formula	symmetry	theory	remark	result
Ir3InB	R-3m	MACE-MPA-0 (machine-learned potential)	-	single-crystal elastic constant C44 49.81 GPa; Poisson's ratio from the Hill-averaged bulk and shear moduli 0.323; polycrystalline P-wave velocity 4.262 km/s; v_t (polycrystal) 2.180 km/s; Debye temperature derived from elastic moduli 296.5 K
GaBNAs	P-6m2	SevenNet-0+D3(BJ) (machine-learned potential)	doubtful: it relaxed to a cell whose proportions differ from the given one's by over 8%	single-crystal elastic constant C44 4.53 GPa; Poisson's ratio from the Hill-averaged bulk and shear moduli 0.343